Simulation summary

compound  symmetry  system  method  surface HSE06 ionisation potential (IP) for the lowest-energy facet [eV]  surface HSE06 electron affinity [eV]
MgZrO3  R3c  (11-20) surface  HSE06, as a correction to r2SCAN+rVV10  8.20  1.75
ordered Hg0.25Zn3.75Ga0.5Al0.5S4Cl3(001) slab  P-4  -  HSE06, as a correction to r2SCAN+rVV10  7.69  4.54